PET-OMat-S+D3(BJ) (machine-learned potential) gives Sc4GaAl2N7 (space group R3m, #160) a volume of the unit cell (hexagonal axes, 42 atoms) of 425.2 Å³ and a volume per atom of 10.12 Å³. DFT (r2SCAN) predicts that MgFe2Ir4Al (space group I41/amd, #141) has a volume of the unit cell of 439.7 Å³, a number of atoms in the cell of 32 and a volume per atom of 13.74 Å³. hybrid DFT (HSE06) predicts that ordered CuGa0.5Al0.5S2 (space group I-4, #82) has a volume of the unit cell of 301.0 Å³ and a number of atoms in the cell of 16. DFT-PBEsol predicts that ScInN2 (space group R3m) has a volume of the unit cell (hexagonal axes) of 178.0 Å³, a number of formula units Z of 3 and a volume per atom of 14.83 Å³. DFT (r2SCAN) predicts that Ba2Lu(BO3)2Cl (space group P21/m, #11) has a volume of the unit cell of 375.8 Å³ and a number of formula units Z of 2. r2SCAN-L gives SbAl4PAs4 (space group Imm2) a volume of the unit cell of 484.7 Å³ and a number of formula units Z of 2. DFT (r2SCAN) predicts that SrSiS2 (space group P21/m, #11) has a volume of the unit cell of 220.9 Å³ and a number of atoms in the cell of 8. r2SCAN+D3(BJ) gives ZrWS4 (space group P-6m2, #187) a volume of the unit cell (Z = 1) of 118.9 Å³ and a volume per atom of 19.82 Å³.